Formula & Space group & Method & Remark & Result \\
\hline
PrFe4P12 & Im-3 & B3LYP & - & cell volume V (34 atoms) 492.0 Å³ \\
UFeSi & Pnma & r²SCAN & - & cell volume 198.6 Å³; number of atoms in the cell 12 \\
VIBr & Pca2$_{1}$ & r²SCAN & - & volume of the conventional unit cell (Z = 4) 339.0 Å³; volume per atom 28.25 Å³ \\
CaCl2-type CaBr$_{2}$ & Pnnm & PBEsol & - & conventional cell volume 191.7 Å³; number of formula units Z 2 \\
Cs2PbGeSb2 & Cm & PET-MAD-S 1.6+D3(BJ) (machine-learned potential) & - & unit cell volume 940.4 Å³; number of atoms in the cell 24; volume per atom 39.18 Å³ \\
CrNi$_{2}$Al & Pm$\bar{3}$m & SevenNet-0 (machine-learned potential) & not the ground state & unit cell volume (16 atoms) 191.0 Å³; volume per atom 11.94 Å³ \\
BaMgAuGe$_{2}$ & F222 & r²SCAN & - & volume of the conventional unit cell (20 atoms) 462.5 Å³; volume per atom 23.12 Å³ \\
Al$_{3}$S$_{4}$ & C2/m & PBEsol & - & cell volume V (14 atoms) 242.5 Å³; volume per atom 17.32 Å³ \\
21R-SiC & R3m & PET-MAD-S 1.6+D3(BJ) (machine-learned potential) & - & volume of the conventional unit cell (hexagonal axes) 430.1 Å³; number of atoms in the cell 42 \\
Hf$_{2}$RuTiO$_{8}$ & C222 & MACE-MPA-0 (machine-learned potential) & - & volume of the unit cell (24 atoms) 317.4 Å³; volume per atom 13.22 Å³ \\
CdZnSe2 & Pmn21 & PET-OMAD-S (machine-learned potential) & - & unit cell volume (8 atoms) 200.9 Å³ \\
ullmannite (NiSbS) & - & r²SCAN+rVV10 & - & unit cell volume (Z = 4) 206.2 Å³ \\